Simulation summary

Q: What does r2SCAN+rVV10 give for NpGeBr6 (No. 12)?
A: The energy above hull is 83 meV/atom, the cohesive energy is 3.44 eV/atom, the density is 5.03 g/cm³ and the formation energy with spin-orbit coupling is -1.203 eV/atom.

In the lab, CeSI (Pbca) shows a density of 5.31 g/cm³ (α, X-ray density).
Q: What does r2SCAN+rVV10 give for cerium sulfide iodide (No. 61)?
A: The energy above hull is 6 meV/atom, the cohesive energy is 5.04 eV/atom, the density is 5.36 g/cm³ and the formation energy with spin-orbit coupling is -2.075 eV/atom.

Q: What does r2SCAN+U give for Cs2LiTiF6 (No. 12)?
A: The energy above hull is 20 meV/atom and the density is 4.11 g/cm³.

Task: estimate the DFT (r2SCAN) result for HgPdF4 (No. 14).
Answer: energy above hull 14 meV/atom, cohesive energy 2.85 eV/atom, density 7.61 g/cm³ and formation energy with spin-orbit coupling -1.489 eV/atom

Task: estimate the DFT (r2SCAN) result for MgGaBO4 (No. 63).
Answer: energy above hull 98 meV/atom, cohesive energy 5.64 eV/atom and density 4.47 g/cm³

Task: estimate the DFT (r2SCAN) result for CaYNb2O7 (No. 74).
Answer: energy above hull 70 meV/atom, cohesive energy 6.78 eV/atom and density 5.10 g/cm³

Q: What does DFT (r2SCAN) give for Na4Au2AsP (Amm2)?
A: The energy above hull is 0.0 meV/atom, the cohesive energy is 2.76 eV/atom, the density is 5.62 g/cm³ and the formation energy with spin-orbit coupling is -0.582 eV/atom.

Task: estimate the DFT (r2SCAN) result for TbDyO2(CN2) (No. 156) (remark: 4f levels left out).
Answer: energy above hull 0.0 meV/atom and density 6.68 g/cm³

Task: estimate the r2SCAN+rVV10 result for InAsS3 (Pnma).
Answer: energy above hull 43 meV/atom, cohesive energy 3.42 eV/atom and density 4.11 g/cm³

Q: What does r2SCAN+rVV10 give for Na4Ho3TmSe8 (R-3m)?
A: The energy above hull is 0.0 meV/atom and the density is 5.84 g/cm³.

As measured, SrZrO3 (Pnma) has a density of 5.48 g/cm³.
Task: estimate the DFT (r2SCAN) result for strontium zirconate (No. 74).
Answer: energy above hull 0.0 meV/atom, cohesive energy 6.79 eV/atom and density 5.41 g/cm³

In experiments on BiRhS (P213), the density is 9.88 g/cm³ (pyrite-type derivative, 298 K, X-ray density).
Task: estimate the DFT (r2SCAN) result for BiRhS (No. 198).
Answer: energy above hull 0.0 meV/atom, cohesive energy 4.05 eV/atom, density 9.67 g/cm³ and formation energy with spin-orbit coupling -0.458 eV/atom

Q: What does DFT (r2SCAN) give for PbTiO4 (No. 109)?
A: The energy above hull is 75 meV/atom, the cohesive energy is 5.21 eV/atom, the density is 7.27 g/cm³ and the formation energy with spin-orbit coupling is -2.027 eV/atom.

Task: estimate the DFT (r2SCAN) result for strontium metavanadate (No. 12).
Answer: energy above hull 18 meV/atom, cohesive energy 5.93 eV/atom and density 3.43 g/cm³

Q: What does DFT (r2SCAN) give for Sr2NdCu2GaO7 (No. 46) (remark: 4f levels left out)?
A: The energy above hull is 0.0 meV/atom, the density is 6.04 g/cm³ and the net moment without 4f moments is 0.00 μB per formula unit.

Q: What does r2SCAN+rVV10 give for LiPuBr6 (No. 12)?
A: The energy above hull is 84 meV/atom, the cohesive energy is 3.12 eV/atom, the density is 4.97 g/cm³ and the formation energy with spin-orbit coupling is -1.378 eV/atom.

Q: What does DFT (r2SCAN) give for Ho3CuSiS7 (No. 173) (remark: 4f levels left out)?
A: The energy above hull is 0.0 meV/atom and the density is 5.67 g/cm³.

Q: What does r2SCAN+U give for Ca3Fe4Mo6O24 (No. 2)?
A: The energy above hull is 121 meV/atom and the density is 3.96 g/cm³.

Q: What does DFT (r2SCAN) give for strontium orthostannate (No. 138)?
A: The energy above hull is 0.0 meV/atom, the cohesive energy is 5.24 eV/atom, the density is 5.71 g/cm³ and the formation energy with spin-orbit coupling is -2.639 eV/atom.

Task: estimate the r2SCAN+rVV10 result for K2BaSbF (P4/mmm).
Answer: energy above hull 0.0 meV/atom, cohesive energy 3.36 eV/atom, density 3.97 g/cm³ and formation energy with spin-orbit coupling -1.812 eV/atom

Q: What does DFT (r2SCAN) give for NaNb2O4(AsO4) (No. 14)?
A: The energy above hull is 0.0 meV/atom, the cohesive energy is 5.69 eV/atom and the density is 4.38 g/cm³.

Experiment gives PbS (Fm-3m) a cohesive energy of 135.9 kcal/mol, or 2.947 eV per atom (NaCl type), a density of 7.6 g/cm³ (cubic, 298 K) and a formation enthalpy of -99 kJ/mol, or -0.513 eV/atom (298 K).
Task: estimate the r2SCAN+rVV10 result for rocksalt lead sulfide.
Answer: energy above hull 0.0 meV/atom, cohesive energy 3.76 eV/atom, density 7.58 g/cm³ and formation energy with spin-orbit coupling -0.551 eV/atom

Task: estimate the DFT (r2SCAN) result for AgGe2BO6 (No. 15).
Answer: energy above hull 60 meV/atom, cohesive energy 5.09 eV/atom and density 4.74 g/cm³

Q: What does DFT (r2SCAN) give for Sr5(PO4)3Br (P63/m)?
A: The energy above hull is 0.0 meV/atom, the cohesive energy is 5.72 eV/atom and the density is 4.28 g/cm³.

Task: estimate the r2SCAN+rVV10 result for KYGeS4 (No. 4).
Answer: energy above hull 0.0 meV/atom, cohesive energy 4.56 eV/atom and density 3.14 g/cm³

Q: What does r2SCAN+rVV10 give for Rb3TiBr7 (No. 8)?
A: The energy above hull is 84 meV/atom, the cohesive energy is 3.29 eV/atom and the density is 3.66 g/cm³.

Task: estimate the DFT (r2SCAN) result for Fr2TlAlH6 (No. 225).
Answer: energy above hull 70 meV/atom, density 6.33 g/cm³ and formation energy with spin-orbit coupling -0.153 eV/atom

Q: What does r2SCAN+U give for Ba4Pu3O10 (No. 12)?
A: The energy above hull is 30 meV/atom and the density is 7.88 g/cm³.

Task: estimate the DFT (r2SCAN) result for K4Sr(CN2)3 (No. 229).
Answer: energy above hull 5 meV/atom, cohesive energy 4.76 eV/atom and density 2.57 g/cm³

Measurements on K2Na2Sn3S8 (monoclinic) find a density of 3.188 g/cm³ (calculated from X-ray cell).
Task: estimate the r2SCAN+rVV10 result for K2Na2Sn3S8 (No. 15).
Answer: energy above hull 10 meV/atom, cohesive energy 3.58 eV/atom, density 3.20 g/cm³ and formation energy with spin-orbit coupling -0.968 eV/atom

Task: estimate the r2SCAN+rVV10 result for CsLiMgS2 (No. 119).
Answer: energy above hull 0.0 meV/atom, cohesive energy 3.69 eV/atom and density 3.11 g/cm³

Task: estimate the r2SCAN+rVV10 result for Bi4(P2Se6)3 (No. 2).
Answer: energy above hull 0.0 meV/atom, cohesive energy 3.11 eV/atom, density 5.45 g/cm³ and formation energy with spin-orbit coupling -0.208 eV/atom